Computed values

Within r2SCAN+SOC, n-type conduction in rocksalt samarium monobismuthide (remark: The undoped crystal's own electrons and holes change the coefficient by 10 μV/K or more up to 10²¹ per cm³ at 300 K, up to 10²¹ at 600 K and up to 10²¹ at 900 K, and the second set's often at heavier doping and lower temperature too. Those values hang on the overlap, and on giving electrons and holes the same relaxation time. r2SCAN can close a real gap. In the DFT code and without spin-orbit coupling, HSE06 gives these bands no gap) is found to have a S at carrier concentration 1e+18 cm⁻³ and T = 300 K of -9 uV/K, a S at carrier concentration 1e+19 cm⁻³ and T = 300 K of -9 uV/K, a S at carrier concentration 1e+20 cm⁻³ and T = 300 K of -9 uV/K and a S at carrier concentration 1e+21 cm⁻³ and T = 300 K of -10 uV/K.

N-type conduction in TiSrBaSe4 (P2_1/m) was studied in r2SCAN+SOC, where its max. power factor/τ (T = 300 K) equals 7.6 ×10¹⁰ W/(m K² s), its max. power factor/τ (T = 600 K) equals 12 ×10¹⁰ W/(m K² s) and its max. power factor/τ (T = 900 K) equals 14 ×10¹⁰ W/(m K² s).

hexagonal InN (11-20) with a hexagonal WS2 (0001) overlayer was studied in r2SCAN+rVV10 with HSE06 band edges, where its VBM of WS2 relative to InN equals 0.08 eV and its CBM of WS2 relative to InN equals 0.89 eV.

Within r2SCAN+rVV10, HfSiS/1L MoS2 is found to have a rigid work of separation of 0.298 J m-2, an interfacial spacing of 3.301 Å, a contact work function of 4.785 eV and a vacuum level change (sheet-covered minus bare surface) of 0.126 eV.

PtSrSb2 (Cmcm) was studied in r2SCAN+rVV10, where its E_f equals -0.84 eV per atom.

CuLuBaSe3 (Cmcm) was studied in r2SCAN+rVV10, where its unsigned quadrupole coupling constant (QCC) of Lu equals 231 MHz, its highest Lu NQR frequency equals 49.1 MHz, its electric field gradient (EFG) Vzz at copper nuclei equals -0.93 ×10²¹ V/m², its Cu-site field-gradient asymmetry parameter equals 0.80, its unsigned quadrupole coupling constant (QCC) of Cu equals 4.96 MHz and its highest Cu NQR frequency equals 2.73 MHz.

MoWMg2O6 (P1) was studied in r2SCAN+U, where its CBM effective mass equals 6.80 m0.

SrB2S4 (P2_1/c) was studied in r2SCAN meta-GGA, where its CBM effective mass equals 1.80 m0.

Within r2SCAN meta-GGA, Al4Pd2CaSr (Amm2) is found to have a real dielectric function ε1(633 nm) of -5.0 and an ε2 at 633 nm of 11.

C20H20N2O8 (P-1) was studied in r2SCAN+rVV10, where its electron effective mass along an axis tilted 11 degrees from [1−10] equals 1.7 m0, its electron effective mass along an axis tilted 14 degrees from [11−1] equals 5.3 m0 and its electron effective mass along an axis tilted 15 degrees from [101] equals 14 m0.

Within HSE06 hybrid DFT, vanadium(IV) oxyfluoride (P1) is found to have a theoretical direct band gap of 2.50 eV.

Within r2SCAN meta-GGA, SrAm2P2O8 (R-3m) is found to have a valence band effective density of states Nv at 300 K of 1.9e+21 cm^-3 and an energy separation to the next valence band of the same spin of 0.00 eV.

Pr4NS3Cl3 (P6_3mc) was studied in r2SCAN meta-GGA, where its mean Bader atomic volume of praseodymium equals 19.5 Å3, its mean Bader atomic volume of nitrogen equals 14.8 Å3, its mean Bader atomic volume of sulfur equals 27.8 Å3 and its mean Bader atomic volume of chlorine equals 29.7 Å3.

Mn2TaHf (P4/mmm) was studied in DFT (PBEsol), where its E_f equals -0.24 eV per atom.

Within r2SCAN+rVV10, CaSr2P2 (Ibam) is found to have a shortest Ca–P distance of 2.83 Å and a shortest Sr–P distance of 3.00 Å.

Within r2SCAN+U, CoCu3Rb2F12 (P-1) is found to have an energy above the ground-state hull of 0.0 meV per atom and a density ρ of 4.12 g/cm^3.

Ba4Ga2Te2S5 (P4/mbm) was studied in r2SCAN+rVV10, where its shear modulus equals 25.7 GPa, its Young's modulus equals 64.2 GPa, its Poisson's ratio equals 0.25, its density ρ equals 5.00 g/cm^3, its bulk modulus (K) equals 42.2 GPa and its universal anisotropy factor AU equals 0.09.

P-type transport in pyrite-type platinum diphosphide was studied in r2SCAN+SOC, where its S at carrier concentration 1e+18 cm⁻³ and T = 300 K equals 536 uV/K, its S at carrier concentration 1e+19 cm⁻³ and T = 300 K equals 340 uV/K, its S at carrier concentration 1e+20 cm⁻³ and T = 300 K equals 158 uV/K and its S at carrier concentration 1e+21 cm⁻³ and T = 300 K equals 42 uV/K.

Within r2SCAN meta-GGA, Al4AuNiY2 (Amm2) is found to have an elastic constant C11 of 157 GPa, an elastic constant C12 of 96.6 GPa, an elastic constant C13 of 37.5 GPa, an elastic constant C22 of 187 GPa, an elastic constant C23 of 70.4 GPa and an elastic constant C33 of 149 GPa.

Within HSE06 hybrid DFT, GaMg2SbO6 (R3) is found to have an atomic volume of 10.5 Å3/atom.

AlSr2GeP(10-1) surface (P2_1/m) (Ge termination above Sr, from the bulk band edges) was studied in HSE06 hybrid DFT, where its surface ionization energy equals 3.24 eV.

CuKS (Cmcm) was studied in MACE-MPA-0 (machine-learned potential) (remark: without LO-TO splitting), where its highest-frequency Γ mode without LO–TO splitting equals 224 cm^-1.

Within PBE0, infinite-layer NiLaO2 is found to have a B0 of 157 GPa.

SrCr10O15 (Cmce) was studied in r2SCAN+U, where its energy separation to the next valence band of the same spin equals 0.00 eV.

In2Au2PdMg5 (P4/mbm) was studied in r2SCAN meta-GGA, where its small-sphere absorption in water over the 400–700 nm range equals 11 μm²/μm³ and its small-sphere absorption in water over the 700–1350 nm range equals 1.9 μm²/μm³.

Within HSE06+SOC, copper tungsten selenide (P-42m) is found to have an intrinsic conductivity per unit relaxation time (σ/τ) at T = 900 K of 0.00058 ×10¹⁸ per Ω m s.

BiLi3S3 (R-3) was studied in HSE06 hybrid DFT, where its theoretical bandgap equals 3.16 eV.

Within r2SCAN+rVV10, C10O10Re2 (C2/c) is found to have a Re-site bond length averaged over the 5 nearest neighbours of 1.977 Å.

Within r2SCAN+rVV10 and r2SCAN, orthorhombic perovskite barium zirconium trisulfide is found to have a Fröhlich polaron constant α of conduction electrons of 1.21, a binding energy of the electron polaron of 47 meV, an electron polaron effective mass of 0.43 m0 and an average LO phonon energy of 38 meV.

Zn2CuTeO6 (P2_1/c) was studied in r2SCAN+U, where its maximum spin moment within an atomic sphere equals 0.70 Bohr magnetons and its min E(other magnetic orders) − min E(altermagnetic orders) equals -3.0 meV per magnetic atom.

Within r2SCAN meta-GGA, PdMg2O4 (Imma) (T = 300 K) is found to have a κph of 39 W/m·K, a lattice contribution to thermal conductivity in the isotopically pure limit of 41 W/m·K, a lattice thermal conductivity κL for 100 nm grains of 17 W/m·K, a lattice contribution to the thermal diffusivity of 14 mm²/s, an isochoric volumetric heat capacity of 2.75 MJ/(m³ K) and a heat-capacity-weighted anharmonic linewidth (% of frequency) of 0.61.

Within r2SCAN+rVV10 shifted to the HSE06 gap, C28H29ClCuN3O4 (P1) is found to have a RI (long-wavelength limit) of 1.76, a high-frequency dielectric constant of 3.08, a refractive index n (λ = 589 nm) of 1.80, a long-wavelength refractive-index anisotropy of 0.138, an optical anisotropy Δn (589 nm) of 0.155 and a Vd of 24.